Computed values

When HfZr2Ge2 in P4/mbm is calculated with r2SCAN, from the optical spectrum, the plasma energy of the free electrons is 3.24 eV.

When Ga-site Be in β-gallium oxide in C2/m is calculated with r²SCAN, the transition level above valence band (+1/0) is -0.10 eV and the transition level above valence band (0/-1) is 0.40 eV.

We ran r²SCAN on orthorhombic Ba3Zn2Sn3 in Cmcm and found that its states at the Fermi level is 0.031 per eV per atom.

We ran r2SCAN+rVV10 on rhombohedral IrTe6I3 in R-3c and found that its energy above hull is 0.0 meV/atom, its cohesive energy is 2.91 eV/atom, its density is 6.45 g/cm³ and its formation energy with spin-orbit coupling is -0.192 eV/atom.

We ran r²SCAN on tetragonal CrCo2Ru in P4/mmm and found that its magnetisation is 0.38 T and its spin polarisation at Fermi level is -61 %.

When monoclinic C2HgN2S2 in P2_1/c (same cell size and shape as C2HgN2Se2) is calculated with HSE06+D3, the lowest optical phonon at the zone centre (negative if imaginary) is 16.22 cm⁻¹.

We ran r2SCAN+rVV10 on cubic Ta3Nb in Fm-3m and found that its shear modulus is 60 GPa and its Young's modulus is 164 GPa.

We ran PBEsol on tetragonal NdRh2P2 in P4/nmm and found that its magnetic moment is 0.65 μB/atom.